With r2SCAN meta-GGA, we obtain for YMnFeP2 (No. 119) a maximum ρλ over the transport axes of 41.2 ×10⁻¹⁶ Ω m².

Calculations on NbNiB (No. 63) with r2SCAN meta-GGA yield a maximum ρλ over the transport axes of 30.7 ×10⁻¹⁶ Ω m².

With r2SCAN meta-GGA, we obtain for NiSnSe (No. 29) a maximum ρλ over the transport axes of 180 ×10⁻¹⁶ Ω m².

Calculations on Sr2Cu4InGa3 (No. 115) with r2SCAN meta-GGA yield a maximum ρλ over the transport axes of 25.8 ×10⁻¹⁶ Ω m².

With r2SCAN meta-GGA, we obtain for Y3InAl (Cmcm) a maximum ρλ over the transport axes of 56.1 ×10⁻¹⁶ Ω m² and a transport spin polarisation of -7 %.

Calculations on CaLa2Mg (Immm) with r2SCAN meta-GGA yield a maximum ρλ over the transport axes of 27.9 ×10⁻¹⁶ Ω m².

Calculations on LiTi2CoIr2Al2 (P-4m2) with r2SCAN meta-GGA yield a maximum ρλ over the transport axes of 21.6 ×10⁻¹⁶ Ω m².

Calculations on Nb2VB6 (No. 191) with r2SCAN meta-GGA yield a maximum ρλ over the transport axes of 9.63 ×10⁻¹⁶ Ω m².

Calculations on SrInSn (No. 187) with r2SCAN meta-GGA yield a maximum ρλ over the transport axes of 37.0 ×10⁻¹⁶ Ω m².

Calculations on Ta8Tc (I4/mmm) with r2SCAN meta-GGA yield a maximum ρλ over the transport axes of 10.5 ×10⁻¹⁶ Ω m².

With r2SCAN meta-GGA, we obtain for La2Ir4CuGa3 (No. 115) a maximum ρλ over the transport axes of 54.1 ×10⁻¹⁶ Ω m².

Calculations on La8Sb3Te4S (No. 166) with r2SCAN+rVV10 yield a maximum ρλ over the transport axes of 30.8 ×10⁻¹⁶ Ω m².

Calculations on Tc6PdPt (P-6m2) with r2SCAN meta-GGA yield a maximum ρλ over the transport axes of 14.2 ×10⁻¹⁶ Ω m².

Calculations on La2CuAu4Al3 (No. 115) with r2SCAN meta-GGA yield a maximum ρλ over the transport axes of 33.3 ×10⁻¹⁶ Ω m².

With r2SCAN meta-GGA, we obtain for Nb2Pt (P42/mnm) a maximum ρλ over the transport axes of 25.2 ×10⁻¹⁶ Ω m².

Calculations on LaPd7Cu5 (No. 44) with r2SCAN meta-GGA yield a maximum ρλ over the transport axes of 23.4 ×10⁻¹⁶ Ω m².

With r2SCAN meta-GGA, we obtain for Mn4Ni2GeSi (No. 115) a maximum ρλ over the transport axes of 22.4 ×10⁻¹⁶ Ω m² and a transport spin polarisation of 27 %.

With r2SCAN meta-GGA, we obtain for TiNiRhIn (No. 119) a maximum ρλ over the transport axes of 52.1 ×10⁻¹⁶ Ω m².

Calculations on Hf4FeAl (No. 124) with r2SCAN meta-GGA yield a maximum ρλ over the transport axes of 29.2 ×10⁻¹⁶ Ω m².

With r2SCAN meta-GGA, we obtain for Pd5Pt2Al (No. 55) a maximum ρλ over the transport axes of 12.6 ×10⁻¹⁶ Ω m².

With r2SCAN meta-GGA, we obtain for LaTa4N6 (Cmcm) a maximum ρλ over the transport axes of 125 ×10⁻¹⁶ Ω m².

With r2SCAN meta-GGA, we obtain for Sr2CaPd2Pt7 (No. 166) a maximum ρλ over the transport axes of 56.2 ×10⁻¹⁶ Ω m².

With r2SCAN meta-GGA, we obtain for ScMn4Si2 (No. 136) a maximum ρλ over the transport axes of 41.0 ×10⁻¹⁶ Ω m².

With r2SCAN meta-GGA, we obtain for Mg2PtZn (No. 59) a maximum ρλ over the transport axes of 10.9 ×10⁻¹⁶ Ω m².

With r2SCAN meta-GGA, we obtain for Ba3Sr3NbO8 (No. 166) a maximum ρλ over the transport axes of 136 ×10⁻¹⁶ Ω m² and a transport spin polarisation of 42 %.

With r2SCAN+rVV10, we obtain for Ba2Pd6BiSb (C2/m) a maximum ρλ over the transport axes of 32.4 ×10⁻¹⁶ Ω m².

Calculations on YMgGa4 (P-6m2) with r2SCAN meta-GGA yield a maximum ρλ over the transport axes of 59.7 ×10⁻¹⁶ Ω m².

With r2SCAN meta-GGA, we obtain for La5InAl5 (P-6m2) a maximum ρλ over the transport axes of 32.1 ×10⁻¹⁶ Ω m².

Calculations on YScSe2 (No. 160) with r2SCAN meta-GGA yield a maximum ρλ over the transport axes of 73.5 ×10⁻¹⁶ Ω m².

With r2SCAN meta-GGA, we obtain for NiZnGa2 (No. 63) a maximum ρλ over the transport axes of 15.6 ×10⁻¹⁶ Ω m².

With r2SCAN meta-GGA, we obtain for Sc3PdAu2In3 (No. 189) a maximum ρλ over the transport axes of 87.6 ×10⁻¹⁶ Ω m².

Calculations on LaRuGa (No. 62) with r2SCAN meta-GGA yield a maximum ρλ over the transport axes of 22.7 ×10⁻¹⁶ Ω m².